DFT results

Ge8Te7S (space group R3m)
functional: r2SCAN+rVV10, quasi-harmonic to first order, at constant pressure, with the electrons' part, if any
heat capacity at constant pressure at room temperature (r2SCAN): 392 J/(mol K)

Rb6PaO6 (space group R-3)
functional: DFT-r2SCAN
energy above hull (E_hull): 18 meV/atom
cohesive energy: 4.17 eV atom⁻¹
density of states at the Fermi energy: 0.76 per eV per atom
γ_bare: 23.3 mJ/(mol K²)
density ρ: 4.85 g/cm3
ΔHf (incl. SOC): -2.048 eV atom⁻¹